Interstitial zinc in NaZnPO<sub>4</sub> (sodium zinc phosphate) [P2<sub>1</sub>/c, No. 14] (in the growth that favours it most) was studied in r2SCAN with HSE06 band edges (remark: further charges may be stable), where its formation energy with Fermi level at valence band top (charge +1) equals -1.23 eV and its formation energy with Fermi level at valence band top (charge 0) equals 2.15 eV.
Within r2SCAN with HSE06 band edges, cobalt replacing lithium in lithium niobium oxide Li<sub>8</sub>Nb<sub>2</sub>O<sub>9</sub> [P-1, No. 2] (site 2i at 0.29 0.63 0.05, in the growth that favours it most) (remark: further charges may be stable) is found to have a formation energy with Fermi level at valence band top (charge +4) of -6.42 eV, a formation energy with Fermi level at valence band top (charge +3) of -5.94 eV, a formation energy with Fermi level at valence band top (charge +2) of -4.69 eV, a formation energy with Fermi level at valence band top (charge +1) of -2.23 eV and a formation energy with Fermi level at valence band top (charge 0) of 1.32 eV.
An aluminum-site vacancy in AlTaO<sub>4</sub> (aluminum tantalate) [C2/m, No. 12] (in the growth that favours it most) was studied in r2SCAN with HSE06 band edges (remark: further charges may be stable), where its formation energy with Fermi level at valence band top (charge +1) equals 4.83 eV, its formation energy with Fermi level at valence band top (charge 0) equals 6.55 eV, its formation energy with Fermi level at valence band top (charge -1) equals 8.12 eV, its formation energy with Fermi level at valence band top (charge -2) equals 9.81 eV and its formation energy with Fermi level at valence band top (charge -3) equals 12.39 eV.
N on Si's site in open-framework Si (Si24) [Cmcm] (site 8f at 0 0.03 0.09, in the growth that favours it most) was studied in r2SCAN with HSE06 band edges, where its formation energy with Fermi level at valence band top (charge +1) equals 3.04 eV, its formation energy with Fermi level at valence band top (charge 0) equals 3.69 eV and its formation energy with Fermi level at valence band top (charge -1) equals 4.38 eV.
Interstitial silicon in chalcopyrite-type BeSiP<sub>2</sub> (in the growth that favours it most) was studied in r2SCAN with HSE06 band edges (remark: further charges may be stable), where its formation energy with Fermi level at valence band top (charge +2) equals 2.45 eV, its formation energy with Fermi level at valence band top (charge +1) equals 3.95 eV, its formation energy with Fermi level at valence band top (charge 0) equals 4.98 eV, its formation energy with Fermi level at valence band top (charge -1) equals 6.82 eV and its formation energy with Fermi level at valence band top (charge -2) equals 8.49 eV.
Within r2SCAN with HSE06 band edges, carbon replacing oxygen in calcite-type indium borate (in the growth that favours it most) (remark: further charges may be stable) is found to have a formation energy with Fermi level at valence band top (charge +2) of -0.29 eV, a formation energy with Fermi level at valence band top (charge +1) of 1.78 eV, a formation energy with Fermi level at valence band top (charge 0) of 4.52 eV and a formation energy with Fermi level at valence band top (charge -1) of 7.55 eV.
Ge vacancy in Al2Ge2O7 [C2/c] (in the growth that favours it most) was studied in r2SCAN with HSE06 band edges (remark: further charges may be stable), where its formation energy with Fermi level at valence band top (charge +2) equals 3.45 eV, its formation energy with Fermi level at valence band top (charge +1) equals 5.01 eV, its formation energy with Fermi level at valence band top (charge 0) equals 7.37 eV, its formation energy with Fermi level at valence band top (charge -1) equals 10.15 eV, its formation energy with Fermi level at valence band top (charge -2) equals 12.87 eV and its formation energy with Fermi level at valence band top (charge -3) equals 17.21 eV.
Within r2SCAN with HSE06 band edges, interstitial Au in Y3Au3Sb4 [I-43d] (in the growth that favours it most) is found to have a formation energy with Fermi level at valence band top (charge +1) of -0.02 eV and a formation energy with Fermi level at valence band top (charge 0) of 0.94 eV.
Within r2SCAN+rVV10 with HSE06 band edges, a selenium-site vacancy in lanthanum bismuth selenide LaBi<sub>3</sub>Se<sub>6</sub> [P2<sub>1</sub>/m, No. 11] (site 2e at 0.57 0.25 0.4, in the growth that favours it most) (remark: further charges may be stable) is found to have a formation energy with Fermi level at valence band top (charge +2) of 0.04 eV, a formation energy with Fermi level at valence band top (charge +1) of 0.75 eV, a formation energy with Fermi level at valence band top (charge 0) of 1.26 eV, a formation energy with Fermi level at valence band top (charge -1) of 2.84 eV and a formation energy with Fermi level at valence band top (charge -2) of 3.66 eV.
Sc vacancy in ScWN3 [R3c] (in equilibrium with the phases into which the crystal would decompose) was studied in r2SCAN with HSE06 band edges (remark: further charges may be stable), where its formation energy with Fermi level at valence band top (charge +3) equals -1.00 eV, its formation energy with Fermi level at valence band top (charge +2) equals 0.57 eV, its formation energy with Fermi level at valence band top (charge +1) equals 2.35 eV and its formation energy with Fermi level at valence band top (charge -3) equals 7.71 eV.
A hydrogen interstitial defect in B1 calcium sulfide (in the growth that favours it most) was studied in r2SCAN with HSE06 band edges, where its formation energy with Fermi level at valence band top (charge +1) equals 0.23 eV, its formation energy with Fermi level at valence band top (charge 0) equals 2.84 eV and its formation energy with Fermi level at valence band top (charge -1) equals 4.64 eV.
Within r2SCAN with HSE06 band edges, a titanium-on-scandium antisite defect in calcium scandium titanium oxide CaSc<sub>2</sub>TiO<sub>6</sub> [R3, No. 146] (site 3a at 0 0 0.22, in the growth that favours it most) (remark: further charges may be stable) is found to have a formation energy with Fermi level at valence band top (charge +1) of -4.25 eV and a formation energy with Fermi level at valence band top (charge 0) of -0.04 eV.
Within r2SCAN with HSE06 band edges, magnesium replacing copper in silver copper aluminum oxide AgCuAl<sub>2</sub>O<sub>4</sub> [P-6m2, No. 187] (in the growth that favours it most) is found to have a formation energy with Fermi level at valence band top (charge +1) of 1.51 eV and a formation energy with Fermi level at valence band top (charge 0) of 3.73 eV.
Lithium replacing magnesium in Mg<sub>2</sub>AsN<sub>3</sub> [Cmc2<sub>1</sub>, No. 36] (in equilibrium with the phases into which the crystal would decompose) was studied in r2SCAN with HSE06 band edges (remark: further charges may be stable), where its formation energy with Fermi level at valence band top (charge 0) equals 2.59 eV and its formation energy with Fermi level at valence band top (charge -1) equals 3.62 eV.
Sn on In's site in BiIn3Te6 [P21/m] (site 2e at 0.46 0.25 0.66, in the growth that favours it most) was studied in r2SCAN+rVV10 with HSE06 band edges (remark: further charges may be stable), where its formation energy with Fermi level at valence band top (charge -1) equals 0.11 eV.
Within r2SCAN+rVV10 with HSE06 band edges, a bromine-site vacancy in rubidium titanium bromide RbTi<sub>2</sub>Br<sub>9</sub> [P2/c, No. 13] (site 4g at 0.29 0.4 0.45, in equilibrium with the phases into which the crystal would decompose) (remark: further charges may be stable) is found to have a formation energy with Fermi level at valence band top (charge +1) of -0.91 eV and a formation energy with Fermi level at valence band top (charge 0) of 0.76 eV.
Within r2SCAN+rVV10 with HSE06 band edges, interstitial sulfur in ordered Hf<sub>0.75</sub>Zr<sub>0.25</sub>S<sub>2</sub> [R-3m, No. 166] (in the growth that favours it most) (remark: further charges may be stable) is found to have a formation energy with Fermi level at valence band top (charge 0) of 1.45 eV and a formation energy with Fermi level at valence band top (charge -2) of 4.95 eV.
A hafnium-site vacancy in Hf<sub>2</sub>N<sub>2</sub>S [Immm, No. 71] (in the growth that favours it most) was studied in r2SCAN with HSE06 band edges, where its formation energy with Fermi level at valence band top (charge +2) equals 4.66 eV, its formation energy with Fermi level at valence band top (charge +1) equals 6.19 eV, its formation energy with Fermi level at valence band top (charge 0) equals 7.23 eV, its formation energy with Fermi level at valence band top (charge -3) equals 10.33 eV and its formation energy with Fermi level at valence band top (charge -4) equals 11.08 eV.
Chlorine replacing oxygen in Y<sub>6</sub>TeO<sub>12</sub> [R-3, No. 148] (site 18f at 0.04 0.18 0.89, in the growth that favours it most) was studied in r2SCAN with HSE06 band edges, where its formation energy with Fermi level at valence band top (charge +1) equals -0.08 eV, its formation energy with Fermi level at valence band top (charge 0) equals 3.24 eV and its formation energy with Fermi level at valence band top (charge -1) equals 6.04 eV.
Interstitial hydrogen in LiCa<sub>7</sub>Ge<sub>3</sub>H<sub>3</sub> [Pnma, No. 62] (in the growth that favours it most) was studied in r2SCAN with HSE06 band edges, where its formation energy with Fermi level at valence band top (charge +1) equals 0.17 eV, its formation energy with Fermi level at valence band top (charge 0) equals 0.95 eV and its formation energy with Fermi level at valence band top (charge -1) equals 1.14 eV.
Within r2SCAN with HSE06 band edges, Mo on As's site in PbAs2O6 [P-31m] (in the growth that favours it most) is found to have a formation energy with Fermi level at valence band top (charge +1) of -0.48 eV, a formation energy with Fermi level at valence band top (charge 0) of 1.18 eV and a formation energy with Fermi level at valence band top (charge -1) of 4.49 eV.
A scandium-site vacancy in silver scandium sulfide AgScS<sub>2</sub> [P-3m1, No. 164] (in the growth that favours it most) was studied in r2SCAN with HSE06 band edges, where its formation energy with Fermi level at valence band top (charge +3) equals 2.33 eV, its formation energy with Fermi level at valence band top (charge +1) equals 2.19 eV, its formation energy with Fermi level at valence band top (charge 0) equals 2.95 eV, its formation energy with Fermi level at valence band top (charge -1) equals 3.04 eV, its formation energy with Fermi level at valence band top (charge -2) equals 3.15 eV and its formation energy with Fermi level at valence band top (charge -3) equals 3.28 eV.
Interstitial nitrogen in α-titanium nitride iodide (in equilibrium with the phases into which the crystal would decompose) was studied in r2SCAN+rVV10 with HSE06 band edges (remark: further charges may be stable), where its formation energy with Fermi level at valence band top (charge +1) equals 2.34 eV, its formation energy with Fermi level at valence band top (charge 0) equals 2.54 eV and its formation energy with Fermi level at valence band top (charge -1) equals 2.73 eV.
C on O's site in Ta6O13(TeO3)2 [P63/m] (site 12i at 0.06 0.63 0.56, in the growth that favours it most) was studied in r2SCAN+rVV10 with HSE06 band edges (remark: further charges may be stable), where its formation energy with Fermi level at valence band top (charge -2) equals 10.67 eV.